According to r²SCAN+rVV10, Ba<sub>4</sub>ZrAs<sub>4</sub> (space group P4<sub>2</sub>/nmc, tetragonal) (at 600 kelvin) has a phononic part of the thermal conductivity for heat flow along the crystallographic a axis of 0.74 W/(m·K), a lattice thermal conductivity along the b axis of 0.74 W/(m·K) and a κ<sub>ph</sub> ∥ c of 0.70 W/(m·K).
At the DFT (r2SCAN) level, CdSeO<sub>3</sub> (space group Pnma, orthorhombic) (at 300 kelvin) shows a phononic part of the thermal conductivity for heat flow along the crystallographic a axis of 3.3 W/(m·K), a lattice thermal conductivity along the b axis of 3.9 W/(m·K) and a κ<sub>ph</sub> ∥ c of 4.3 W/(m·K).
At the DFT (r2SCAN) level, ZnCrTiS4 (space group Imma) (at 300 K) shows a κ<sub>L</sub> of 11 W/(m·K), an isotopically pure lattice thermal conductivity of 12 W/(m·K), a κ<sub>lat</sub> (grain size 100 nm) of 5.1 W/(m·K), a lattice thermal diffusivity α<sub>L</sub> of 5.7 mm²/s, a C<sub>V</sub> per unit volume of 2.01 MJ/(m³ K) and a C<sub>v</sub>-weighted anharmonic phonon linewidth as % of frequency of 1.2.
At the DFT (r2SCAN) level, MgIn2N2 (space group R-3m) (at 300 K) shows a phononic part of the thermal conductivity for heat flow along the crystallographic a axis of 9.9 W/(m·K), a lattice thermal conductivity along the b axis of 9.9 W/(m·K) and a κ<sub>ph</sub> ∥ c of 9.2 W/(m·K).